According to r2SCAN+rVV10, orthorhombic sodium thallium lead bromide NaTl2PbBr5 (Cmc21, no. 36) has a field gradient Vzz (Na) of -0.76 ×10²¹ V/m², a field gradient's asymmetry (Na) of 0.95, a quadrupole coupling size (Na) of 1.92 MHz, a highest NQR line (Na) of 1.09 MHz, a field gradient Vzz (Pb) of 5.51 ×10²¹ V/m² and a field gradient's asymmetry (Pb) of 0.99.
According to r²SCAN, AM-1 (Na2TiSi4O11·2H2O) has a hole mass (in the ab plane) of 13 m_e and a hole mass (along c) of 6.7 m_e.
At the r2SCAN with HSE06 band edges level, C_O in tetragonal silver bismuth oxide Ag3BiO3 (I41, no. 80) (site 8b at 0.04 0.91 0.66, in equilibrium with the phases into which the crystal would decompose) shows a formation energy with Fermi level at valence band top (charge +2) of 6.49 eV, a formation energy with Fermi level at valence band top (charge +1) of 7.34 eV, a formation energy with Fermi level at valence band top (charge -1) of 10.51 eV and a formation energy with Fermi level at valence band top (charge -2) of 11.98 eV.
According to r²SCAN, the 119Sn Mössbauer effect in cubic Sr-Sn compound SrSn2 (Fd-3m, no. 227) has an isomer shift against CaSnO3 or SnO2 (Sn) of 2.45 mm/s, a quadrupole splitting (Sn) of -0.91 mm/s, a field gradient Vzz (Sn) of 11.0 ×10²¹ V/m² and a field gradient's asymmetry (Sn) of 0.00.
At the r2SCAN+D3(BJ) level, Sr_La in rhombohedral lanthanum yttrium oxide LaY3O6 (R3, no. 146) (1 in 4) shows a calculated widest gap near the Fermi level of 4.825 eV and a calculated gap between filled and empty levels of 0.000 eV.
At the r2SCAN+U shifted to the HSE06 gap level, PbNiF6 (R-3) shows a refractive index at long wavelengths of 1.66, an electronic permittivity of 2.75, a refractive index at 589 nm of 1.70, a birefringence at long wavelengths of 0.013, a birefringence at 589 nm of 0.017 and a Abbe number of 20.
At the r²SCAN level, tetragonal nickel gallium antimonide Ni7GaSb2 (I4/mmm, no. 139) shows a mean Bader charge (Ni) of -0.13 e, a mean Bader charge (Ga) of 0.44 e and a mean Bader charge (Sb) of 0.24 e.
According to r²SCAN, orthorhombic Pt-Au-Ni-Sn compound Pt3Au3NiSn (Amm2, no. 38) (on the lattice of Pd3Pt3NiSn) has a mean distance to the nearest neighbour of 2.709 Å and a mean distance from the Au site to its 12 nearest neighbours of 2.784 Å.
According to r2SCAN+U, tetragonal nickel platinum tin oxide NiPtSnO6 (P42nm, no. 102) has a sizes of spin moments (with spin-orbit coupling, Ni) of 1.58 μB, a sizes of spin moments (with spin-orbit coupling, Pt) of 0.39 μB and a sizes of spin moments (with spin-orbit coupling, O) of 0.10 μB.
At the HSE06 level, InGa3N4 (Pm) shows a mean distance from the N site to its 4 nearest neighbours of 2.003 Å.
According to r2SCAN+rVV10 with HSE06 band edges, v_V in orthorhombic divanadium pentoxide (Pnma, no. 62) (site 4c at 0.37 0.25 0.02, in equilibrium with the phases into which the crystal would decompose) (remark: further charges may be stable) has a formation energy with Fermi level at valence band top (charge -3) of 12.59 eV.
According to GGA-PBEsol, orthorhombic Ta-V-Mn compound TaVMn2 (Cmmm, no. 65) (remark: doubtful: it relaxed to a cell whose proportions differ from the given one's by over 8%) has a volume of 12.7 Å³ per atom.